hexagonal AgC₆ (P6/mmm, no. 191) / DFT-PBEsol / volume of the unit cell (7 atoms) 93.55 Å³
fct FePt / r²SCAN-L / unit cell volume 28.06 Å³ / number of formula units Z 1
cubic HfB / PET-OMAD-S (machine-learned potential) / volume of the unit cell 110.2 Å³ / number of atoms in the cell 8
rhombohedral ZnLa₂SiO₆ (R-3, no. 148) / DFT-r2SCAN / volume of the conventional unit cell (hexagonal axes, 30 atoms) 337.6 Å³ / volume per atom 11.25 Å³
Pd3PtSn4 (Pm) / rMS-RPBEl / unit-cell volume 154.6 Å³ / number of formula units Z 1
P3Se3O2 (I4/mmm) / r²SCAN+D3(BJ) / volume of the conventional unit cell (32 atoms) 512.1 Å³ / volume per atom 16.00 Å³
orthorhombic TiGeO₄ (Pmn2₁, no. 31) / MACE-MPA-0 (machine-learned potential) / cell volume (Z = 2) 122.6 Å³
monoclinic Pb₃Se₄ (P2₁, no. 4) / r²SCAN+rVV10 / unit-cell volume 1207 Å³ / number of atoms in the cell 42 / volume per atom 28.74 Å³